Simulation summary

When a-Al$_{2}$O$_{3}$ covered by crystalline V$_{3}$MoC$_{4}$, interfacial oxygen 4.5 nm⁻² is calculated with r2SCAN meta-GGA (remark: a learned potential made the glass), the work function of the parted electrode is 5.078 eV.